First-principles data

At the HISS level, MgZrAg (P4/nmm) shows a density of states within about 0.2 eV of the Fermi level of 0.267 states/eV per atom.
According to r²SCAN, ω-Hf (300 K) has a median free path (heat carriers) of 30 nm, a median speed (heat carriers) of 2.0 km/s and a median lifetime (heat carriers) of 16 ps.
At the r²SCAN level, N-vacancy-assisted migration of N-site O in wurtzite GaN (+2 charge state) (remark: The guest and the vacancy have formal charges of one sign, so they may repel, and be kept together only by the definition; this method missed its lab check) shows a migration barrier (within the (0 0 1) plane) of 4.00 eV.
At the HSE06 + SOC level, n-type carriers in orthorhombic SrHfO₃ (Pnma) shows a Seebeck coefficient at 600 K (doping 1e+18 per cm³) of -604 μV/K, a Seebeck coefficient at 600 K (doping 1e+19 per cm³) of -408 μV/K, a Seebeck coefficient at 600 K (doping 1e+20 per cm³) of -223 μV/K and a Seebeck coefficient at 600 K (doping 1e+21 per cm³) of -90 μV/K.
According to PET-OMat-S (machine-learned potential), PdNi₃Ge₂ (P4mm) has a volume of 13.2 Å³/atom.
At the r²SCAN level, TmCoGe₂ (Cmcm) shows a resistivity times mean free path along worst axis of 40.1 ×10⁻¹⁶ Ω m².
According to r²SCAN, PtInSb (F-43m) has a states at Fermi level with spin-orbit coupling of 0.29 per eV per atom.
At the an optimally tuned hybrid (PBE-based) level, LuAlO₃ (Pnma) shows a tuned share of exact exchange at short range of 31.5 % and a spread of the Wannier function that it's tuned on of 1.06 Å².
According to r²SCAN, Rb₂Ga₂Br₅Cl (P1) has a density of 3.408 g/cm³, a mean distance to the nearest neighbour of 2.571 Å, a lattice constant a of 7.378 Å, a lattice constant b of 7.393 Å, a lattice constant c of 8.403 Å and a mean distance from Cl to its nearest neighbour of 2.247 Å.
At the r²SCAN+rVV10 shifted to the HSE06 gap level, RbLuMgSe₃ (Cmcm) shows an onset of direct absorption at 1 per μm of 3.48 eV, a theoretical onset above band gap of 0.13 eV, an onset of direct absorption at 10 per μm of 4.05 eV, a direct absorption at 589 nm of 0.00 per μm and an efficiency of an ideal solar cell 0.5 μm thick by direct absorption of 1.3 %.
At the r²SCAN level, Sc2RhZn3 (R-3m) shows a nearest neighbours (Zn–Zn) of 2.55 Å, a nearest neighbours (Rh–Zn) of 2.62 Å and a nearest neighbours (Sc–Rh) of 2.99 Å.
At the PBEsol level, CdSiPBi (I2₁2₁2₁) (uniaxial strain ε = +2.4% along [010]) (remark: without LO-TO splitting) shows a highest zone-center phonon frequency of 413 cm-1.
At the r²SCAN+U level, Ca6VO8 (I4/mmm) shows a bulk modulus of 116 GPa.
According to RPBE, half-Heusler GdPdBi has a formation energy of -0.92 eV/atom.
According to r²SCAN, KZn₂(BO₃)Br₂ (R32) has a bulk over shear modulus of 2.57, a longitudinal sound speed of 4.07 km/s, a transverse sound speed of 2.06 km/s, a mean sound speed of 2.31 km/s, a Debye temperature of 244 K and a minimum lattice thermal conductivity of 0.57 W/(m K).
According to r²SCAN with HSE06 band edges, Al on the Ta site (Al_Ta) in alumotantite (AlTaO₄) (remark: further charges may be stable) has a zero phonon line (electron capture at charge -1) of 3.19 eV, a relaxation energy (electron capture at charge -1) of 1.25 eV, a mean phonon energy (electron capture at charge -1) of 68 meV, a lower bound on the Huang Rhys factor (electron capture at charge -1) of 18.2, a classical barrier to nonradiative capture (electron capture at charge -1) of 0.76 eV and an emission peak if radiative (electron capture at charge -1) of 1.95 eV.
At the r²SCAN+D3(BJ) level, WVS₃Se (P3m1) (+1.5% (0001) biaxial strain) shows a strain normal to the (0001) plane of -0.571 %.
At the r²SCAN+rVV10 level, Dy3Rh2In3 (P-62m) shows a density of 9.72 g/cm³ and an energy above competing phases of 35 meV/atom.
According to r²SCAN, amorphous Al72Ti19Mg9 oxide (remark: a learned potential made the glass) has a static dielectric constant of 12.306.
According to r²SCAN, Sc₃Hf₂N₄ (C2/m) has a density of 7.89 g/cm³, an energy above competing phases of 76 meV/atom, a cohesive energy of 6.75 eV/atom and a states at Fermi level of 0.31 per eV per atom.
According to r²SCAN, SrIr2B2 (Fddd) has a rms displacement at 298 K (B, a) of 0.084 Å, a rms displacement at 298 K (B, b) of 0.072 Å and a rms displacement at 298 K (B, c) of 0.074 Å.
At the HSE06 level, the O self-interstitial (Oᵢ) in a-TiO₂ (mean across sites) (remark: this method missed its lab check; a learned potential made the glass) shows a vertical level above valence band (charge +1 to 0) of 3.37 eV, a vertical level below conduction band (charge +1 to 0) of 0.88 eV, a vertical level above valence band (charge 0 to +1) of 0.20 eV, a vertical level below conduction band (charge 0 to +1) of 4.04 eV, a vertical level above valence band (charge -1 to -2) of 3.21 eV and a vertical level below conduction band (charge -1 to -2) of 1.04 eV.
At the rVV10 level, ZrTe₂ (R-3m) (P = 3 GPa) shows a lowest optical phonon at the zone centre (negative if imaginary) of 97.75 cm⁻¹.
At the r²SCAN level, Cd₂SnSiP₄ (I-4) (300 K) shows a frequency below which heat is carried (50%) of 34 cm-1 and a frequency below which heat is carried (90%) of 62 cm-1.